DFT results

HfPdAl in P-62m / DFT (r2SCAN) (remark: metallic, and in good metals electrons carry most of the heat) / B/G: 2.21 / longitudinal wave speed cL: 4.98 km/s / transverse acoustic velocity: 2.65 km/s / vm: 2.96 km/s / Debye temperature (ΘD): 341 K / minimum phonon thermal conductivity: 0.85 W m-1 K-1